Computed values

- nitrate of potash-III: DFT-r2SCAN volume of the unit cell (hexagonal axes, 15 atoms) 226.6 Å³, volume per atom 15.11 Å³
- SnGe7 [Pmm2]: DFT-PBEsol unit cell volume 193.9 Å³, number of formula units Z 1
- RbScRu2O6 [I-42m]: MACE-MPA-0 (machine-learned potential) cell volume V (Z = 2) 240.1 Å³
- PbO-type ferrous telluride: rVV10 (remark: doubtful: the cells may be in different spin or electronic states, so their differences needn't come from the stated change) cell volume V 89.33 Å³, number of formula units Z 2, volume per atom 22.33 Å³
- Ca2HfO4 [I4/mmm]: B3PW91 volume of the conventional unit cell 198.0 Å³, number of formula units Z 2
- In3PS3 [Pmn21]: r2SCAN+rVV10 conventional cell volume (Z = 2) 367.2 Å³
- Y6BiSb2O6 [Fmmm]: DFT-PBEsol (remark: doubtful: it relaxed to a cell whose proportions differ from the given one's by over 8%) unit-cell volume 1155 Å³, number of formula units Z 4
- La2Ag2Ti2GeO10 [I4/mmm]: DFT-r2SCAN unit cell volume 416.5 Å³, number of formula units Z 2
- fcc La [Fm-3m]: DFT-r2SCAN cell volume V (4 atoms) 147.9 Å³
- caesium hexachloroantimonate (CsSbCl6) [R-3]: r2SCAN+D3(BJ)-ATM unit cell volume (hexagonal axes) 710.1 Å³, number of formula units Z 3
- Ni6AuGe2 [P-3m1]: DFT-r2SCAN conventional cell volume 322.6 Å³, number of formula units Z 3, volume per atom 11.95 Å³
- Mg3P2 [Pn-3m]: DFT-PBEsol cell volume V 214.0 Å³, number of atoms in the cell 10
- KNa7Be4I16 [Pm]: r2SCAN+rVV10 volume of the unit cell (28 atoms) 942.2 Å³, volume per atom 33.65 Å³
- Tl3VSe4 [I-43m]: DFT-HSE06 volume of the conventional unit cell 486.9 Å³, number of atoms in the cell 16, volume per atom 30.43 Å³
- Ca2Lu2O5 [Cmcm]: DFT-r2SCAN cell volume (Z = 4) 487.1 Å³
- Ni2AgSn [Fm-3m]: PET-OMat-S (machine-learned potential) unit cell volume 235.3 Å³, number of formula units Z 4